Simulation summary

## Fe8GaGe2 (Immm)
DFT (PBEsol) results
remark: doubtful: it relaxed to a cell whose proportions differ from the given one's by over 8%
net moment per formula unit: 17.01 μB

## Br4CrFe (Fdd2)
r2SCAN+U+rVV10 results
net moment per formula unit: 0.00 μB

## AuGeTe (Pca2_1)
r2SCAN+rVV10 results
net moment per formula unit: 0.00 μB

## NiZrO3 (R-3)
TASK results
remark: other calculations of this phase find no net moment
net moment per formula unit: 2.0 μB

## Br3CsGe (Cmcm)
r2SCAN+rVV10 results
net moment per formula unit: 0.00 μB

## AsGdHgO (P4/nmm)
HSE06 hybrid DFT results
remark: another spin order may be lower
net moment per formula unit: 7.0 μB

## IrO3 (Im-3)
r2SCAN meta-GGA results
net moment per formula unit: 0.00 μB

## Be2PoTe (P3m1)
r2SCAN+rVV10 results
net moment per formula unit: 0.00 μB

## H2NPZn2 (Cm)
r2SCAN meta-GGA results
net moment per formula unit: 0.00 μB

## FeTa5 (C2/m)
WC results
net moment per formula unit: 0.19 μB

## Cs2F6MnRb (I4/mmm)
r2SCAN+U results
remark: the magnetic order is undecided
net moment per formula unit: 4.0 μB

## GaN4PZn2 (Pmn2_1)
r2SCAN meta-GGA results
net moment per formula unit: 0.00 μB

## NaPZn (P6_3/mmc)
rev-vdW-DF2 results
net moment per formula unit: 0.00 μB

## Mn4O5Zn (I-4)
PBE+U results
net moment per formula unit: 0.00 μB

## B2BeTi4 (P2_1/c)
r2SCAN meta-GGA results
net moment per formula unit: 0.00 μB

## Cr2O6Sr3 (I4/mmm)
HSE06 hybrid DFT results
remark: other calculations of this phase find no net moment
net moment per formula unit: 6.00 μB